Calculated properties

compound	space group	system	functional	formation energy with the Fermi level at midgap [eV]
tetragonal Cu2GaBS4	#82	substitutional Be impurity at the B site, in the growth that favours it most	r2SCAN with HSE06 band edges	-0.44